- Cr3Al (Pm-3n): PBEsol+DMFT Sommerfeld coefficient γ 8.440 mJ/(mol K²)
- cubic CuCo4Ta (F-43m), (001) in-plane biaxial strain of +1.5%: PBEsol+DMFT Sommerfeld coefficient γ 39.708 mJ/(mol K²)
- tetragonal Cu2GeS4 (I-42m): PBEsol+DMFT Sommerfeld coefficient γ 13.636 mJ/(mol K²)
- Ni3Se4 (R-3m): PBEsol+DMFT Sommerfeld coefficient γ 8.631 mJ/(mol K²)
- Ru3Zn (Imm2): PBEsol+DMFT Sommerfeld coefficient γ 11.072 mJ/(mol K²)
- trigonal Zn2NiSc3 (P-3m1): PBEsol+DMFT Sommerfeld coefficient γ 10.422 mJ/(mol K²)
- rhombohedral Mo2W2Ta (R-3m): PBEsol+DMFT Sommerfeld coefficient γ 5.435 mJ/(mol K²)
- CrAl2ScN (P4/mmm): PBEsol+DMFT Sommerfeld coefficient γ 20.830 mJ/(mol K²)
- trigonal CrTaTi4Si4 (P3m1): PBEsol+DMFT Sommerfeld coefficient γ 42.84 mJ/(mol K²)
- tetragonal AlIr2VY (I-4m2): PBEsol+DMFT Sommerfeld coefficient γ 20.260 mJ/(mol K²)
- hexagonal Al5Fe (P-62m): PBEsol+DMFT Sommerfeld coefficient γ 9.684 mJ/(mol K²)
- orthorhombic Ni2PdRuB2 (Fmm2): PBEsol+DMFT Sommerfeld coefficient γ 8.766 mJ/(mol K²)
- RuIrCuZn (F-43m), on the lattice of FeIrCuZn: PBEsol+DMFT Sommerfeld coefficient γ 7.848 mJ/(mol K²)
- orthorhombic Cr2Lu2CSi2 (Fmmm): PBEsol+DMFT Sommerfeld coefficient γ 18.207 mJ/(mol K²)
- hexagonal PdTi2N (P63/mmc): PBEsol+DMFT Sommerfeld coefficient γ 9.060 mJ/(mol K²)
- rhombohedral Ni3Co (R-3m): PBEsol+DMFT Sommerfeld coefficient γ 71.80 mJ/(mol K²)
- MoC2 (P6/mmm), on the lattice of MoB2: PBEsol+DMFT Sommerfeld coefficient γ 5.670 mJ/(mol K²)
- tetragonal Ru2LaAlGe2 (P4mm): PBEsol+DMFT Sommerfeld coefficient γ 9.468 mJ/(mol K²)
- tetragonal lanthanum cobalt phosphide oxide (LaCoPO) (P4/nmm), (100) facet, 3.9 Å thin film: PBEsol+DMFT Sommerfeld coefficient γ 2.812 mJ/(mol K²)
- orthorhombic GaNi2Y2 (Immm): PBEsol+DMFT Sommerfeld coefficient γ 8.305 mJ/(mol K²)
- tetragonal Al4NiLa2Si2 (I4/mmm): PBEsol+DMFT Sommerfeld coefficient γ 8.802 mJ/(mol K²)
- B19 AuTi (Pmma): PBEsol+DMFT Sommerfeld coefficient γ 15.578 mJ/(mol K²)
- V4CoSe8 (C2/m): PBEsol+DMFT Sommerfeld coefficient γ 115.28 mJ/(mol K²)
- tetragonal In4AgNi (P4/mmm), under 6 GPa pressure: PBEsol+DMFT Sommerfeld coefficient γ 4.854 mJ/(mol K²)